AuRu<sub>3</sub>Y<sub>2</sub> [R-3m, #166], in the unit cell of Y<sub>2</sub>Ru<sub>3</sub>Cu by BEEF-vdW -> calculated E<sub>gap</sub> 0.00 eV
Eu3Sb4S9 [Pnma] by PBE -> calculated E<sub>gap</sub> 0.00 eV
Ni2Te3O8 [C2/c] by r²SCAN+U -> calculated E<sub>gap</sub> 3.49 eV
ZnY<sub>4</sub>Te<sub>3</sub> [Cmmm, #65] by HSE06 -> calculated E<sub>gap</sub> 0.00 eV